First-principles data

compound & space group & functional & remark & total magnetic moment [μB/formula unit] \\
\hline
Cs$_{4}$MgBr$_{6}$ & I4/mcm, No. 140 & r2SCAN & - & 0.00 \\
CsVS$_{2}$ & C2/c, No. 15 & PBEsol & - & 0.42 \\
Fe$_{2}$SeTe & P3m1, No. 156 & rSCAN & - & 0.00 \\
Ca2Sn3O8 & C2/m & r2SCAN & - & 0.00 \\
MgNbFe4 & F-43m & r2SCAN & - & 7.13 \\
MgPd$_{4}$Ga$_{3}$ & Im$\bar{3}$m, No. 229 & r2SCAN & - & 0.00 \\
Ni20GaGe2B6 & Fm-3m & r2SCAN & - & 0.00 \\
V$_{3}$S$_{3}$SeTe$_{2}$ & Cm, No. 8 & HSE06+D3(BJ) & another spin order may be lower & 3.00 \\
CuMnO$_{2}$ & R$\bar{3}$m, No. 166 & HSE06 & another spin order may be lower & 4.0 \\
BiCoRuO$_{6}$ & P312, No. 149 & r2SCAN+U & - & 2.08 \\
Pb$_{2}$CrTaO$_{6}$ & Fm$\bar{3}$m, No. 225 & r2SCAN+U & - & 0.00 \\
LaScGeH & I4/mmm, No. 139 & r2SCAN & - & 0.00 \\